First-principles data

[DFT (r2SCAN)] CoMgLa4 [F-43m, no. 216], (111) surface, terminated by 3 La over 3 La and La: vacuum work function = 2.96 eV
[DFT (r2SCAN)] Ca2Pt4InSb3 [P-4m2]: imaginary part of the interband dielectric function at 3 eV = 8.8, imaginary part of the interband dielectric function at 5 eV = 6.8
[r²SCAN+rVV10] Mo3InSe3 [P63/m, no. 176], In and Mo on each other's sites, charge: 0: total energy change on exchanging the positions of two nearby atoms = 6.15 eV
[DFT (r2SCAN)] strontium zinc oxysulfide (SrZnOS) [Pnma, no. 62]: K/μ = 2.02, longitudinal sound velocity = 5.06 km/s, vt = 2.76 km/s, average sound velocity = 3.08 km/s, Debye temperature θD = 341 K, minimum lattice contribution to the thermal conductivity = 0.81 W/m·K
[DFT (r2SCAN)] FeNiAs [P4/nmm]: E_f = -0.13 eV per atom
[DFT (r2SCAN)] OsSrBaH6 [F-43m, no. 216]: static k value = 10.6
[DFT (r2SCAN)] AlPt6Ni8 [P-1, no. 2]: density of states at the Fermi level with spin-orbit coupling = 0.99 per eV per atom, atomization energy per atom with SOC = 4.94 eV per atom
[r²SCAN + SOC] Lu3BC3 [Cmcm, no. 63] (remark: The undoped crystal's own electrons and holes change the coefficient by 10 μV/K or more up to 10²¹ per cm³ at 300 K, up to 10²¹ at 600 K and up to 10²¹ at 900 K, and the second set's often at heavier doping and lower temperature too. Those values, of which some even have their sign reversed, hang on the overlap, and on giving electrons and holes the same relaxation time. r2SCAN can close a real gap): intrinsic a-axis thermopower at 300 K = 10 uV/K, intrinsic a-axis thermopower at 600 K = 22 uV/K, intrinsic a-axis thermopower at 900 K = 33 uV/K, intrinsic Seebeck coefficient along the b axis at 600 K = 17 uV/K, intrinsic Seebeck coefficient along the b axis at 900 K = 23 uV/K
[r²SCAN+rVV10] CrMo2TaN2 [P4mm, no. 99], neutral Ta(Cr), 24-atom supercell, referenced to the pure elements: energy of formation = -1.45 eV
[TM] Cs2RbScF6 [Fm-3m]: average volume per atom = 20.2 Å3/atom
[DFT (r2SCAN)] Ir6Y3P5 [Pmmn, no. 59], 193Ir Mössbauer spectrum: average isomer shift relative to Ir metal = -0.35 mm/s
[r²SCAN+rVV10 and r²SCAN] Al2MgTeSe3 [P1, no. 1]: largest thickness-shear coupling k² = 2.0 %, max. e31,f (clamped film) = 0.24 C/m², maximum energy harvesting figure of merit = 0.83 GPa
[r²SCAN+rVV10] amorphous Ga23Ge10Se54S13 (remark: a learned potential made the glass; this method failed its lab check; its conductivities tend to be low): Allen–Feldman κ at 600 K = 0.183 W/m·K
[DFT (r2SCAN)] Pt7MnLa2P3 [I-4m2, no. 119]: calculated Eg^SOC = 0.00 eV
[DFT (r2SCAN)] Au3Cu [Pm-3m], +1% biaxial strain in the (110) plane: strain energy = 1.161 meV per atom, average in-plane stress (σxx + σyy)/2 (tensile > 0) = 1.441 GPa
[r²SCAN+rVV10 shifted to the HSE06 gap] barium diselenide (BaSe2) [I4/mmm, no. 139]: calculated absorption threshold measured from the band-gap energy = 0.10 eV, optical absorption edge at 10 μm⁻¹ (direct transitions only) = 2.81 eV, direct optical absorption coefficient α at λ = 589 nm = 2.0 per μm, ideal solar cell efficiency η (thickness L = 0.5 μm, direct absorption) = 19.5 %